Calculations on Mn6Zn2CN (P4/mmm, No. 123) with PBE yield a cell volume V of 110.6 Å³ and a number of atoms in the cell of 10.
With r²SCAN, we obtain for SrTiTeO5 (Pc, No. 7) a cell volume V (80 atoms) of 1070 Å³ and a volume per atom of 13.38 Å³.
With LDA, we obtain for silicon diphosphate (SiP2O7) (P6_3/m, No. 176) a cell volume V of 223.2 Å³ and a number of atoms in the cell of 20.
Calculations on CaSn4Te5 (P4/mmm) with r2SCAN+rVV10 yield a cell volume V of 1277 Å³ and a number of formula units Z of 4.